DFT results

| Crystal | Symmetry | Theory | Remark | E_mix (ref. Zr3Ti3Ge2P and Zr3Hf3Ge2P, both P-62m) [meV atom⁻¹] |
|---|---|---|---|---|
| orthorhombic TiHf2Zr3Ge2P | Amm2 | LDA | doubtful: it includes the strain energy of another functional's geometry | 6.551 |